First-principles data

crystal  space group  functional  wavelength (dip in reflectance) [nm]  reflectance (dip in reflectance) [%]
Au2 Sn1 Te3  No. 44  r²SCAN+rVV10  650  34
MgHfZr  P4/nmm  r²SCAN  420  51
Co1 Ir1 Ti2 Y1  No. 107  r²SCAN  410  47
Ca2 In1 Si1  No. 38  r²SCAN  520  42